Calculated properties

r2SCAN+U+rVV10 predicts that TcCuO4 in P3121 has a unit cell volume of 270.4 Å³ and a number of formula units Z of 3.
vdW-DF-cx predicts that MgNi2In in P4/mmm has a unit cell volume (4 atoms) of 58.11 Å³.